First-principles data

Formula & Symmetry & System & Functional & Remark & Surface formation energy [J m⁻²] \\
\hline
CuScZrS$_4$ & Imma & (121) surface plane & r2SCAN meta-GGA & - & 0.72 \\
Cs$_3$W$_2$Cl$_9$ & P6$_3$/mmc & (10$\bar{1}$1) surface plane, Cl termination above Cs & r²SCAN+U+rVV10 & - & 0.25 \\
Hf2Al5Si & P-4m2 & (113) surface & r2SCAN meta-GGA & - & 1.73 \\
SmCo4Cu & P-6m2 & (11-21) surface & r2SCAN meta-GGA & - & 1.76 \\
Ta$_2$NbCo$_9$ & R$\bar{3}$m & (0001) surface plane, 12.3 Å film & HSE06 hybrid DFT & doubtful: it includes the strain energy of another functional's geometry & 0.41 \\
ZrPd$_6$Zn & P4/mmm & (101) surface plane & r2SCAN meta-GGA & - & 1.79 \\
MgAgAs-type hafnium nickel tin & - & (110) surface plane, no spin & r²SCAN+rVV10 & - & 2.35 \\
Ti3GeN & Cmcm & (130) surface & r2SCAN meta-GGA & - & 1.71 \\
Nb$_{21}$S$_8$ & I4/m & (100) surface plane, Nb termination above S & r2SCAN meta-GGA & - & 1.83 \\
TiRu$_2$Ni$_3$Al$_4$ & P4mm & (110) surface plane, 8.4 Å film & HSE12s & doubtful: it includes the strain energy of another functional's geometry & 2.11 \\
tantalum tetratelluride (TaTe$_4$) & P4/ncc & (110) surface plane, 2 Te termination above Te & r²SCAN+rVV10 & - & 0.28 \\
Cd$_4$Ta$_2$O$_9$ & P$\bar{3}$c1 & (10$\bar{1}$4) surface plane & r2SCAN meta-GGA & - & 0.99 \\
CaGa$_5$ & P6/mmm & (11$\bar{2}$2) surface plane & DFT-LDA & - & 0.65 \\
Bi$_2$TiO$_5$ & Cmc2$_1$ & (310) surface plane & r2SCAN meta-GGA & - & 0.63 \\
Mg$_3$PtAu$_2$ & P4/mmm & (101) surface plane, 9.1 Å film & BLYP & doubtful: it includes the strain energy of another functional's geometry & 0.94 \\
BaIrGeO$_6$ & P312 & (11$\bar{2}$0) surface plane, 10.2 Å film & HSE06 hybrid DFT & not the ground state; doubtful: it includes the strain energy of another functional's geometry & 0.60 \\
SrPt4Ag & F-43m & (110) surface, ending in half a plane of Pt over SrPt2Ag & r2SCAN meta-GGA & - & 1.41 \\
UHf$_3$C$_4$ & Cmmm & (100) surface plane & DFT (PBEsol) & - & 1.93 \\
PaB$_{12}$ & Fm$\bar{3}$m & (100) surface plane & r2SCAN meta-GGA & - & 3.07 \\
In$_2$BiP & I$\bar{4}$2d & (101) surface plane & r²SCAN+rVV10 & - & 0.68 \\
gahnite (zinc aluminate) & - & (111) surface plane, a half-occupied layer of Al termination above Zn & r2SCAN meta-GGA & - & 2.67 \\
calcium nickel nitride (CaNiN) & P4$_2$/mmc & (001) surface plane, no spin & r2SCAN meta-GGA & - & 1.45 \\
LiFeSn2O6 & C2/c & (001) surface, 5.5 Å film & LDA+U & not the ground state; doubtful: it includes the strain energy of another functional's geometry & 1.29 \\
V3B2 & P4/mbm & (111) surface & r2SCAN meta-GGA & - & 3.81 \\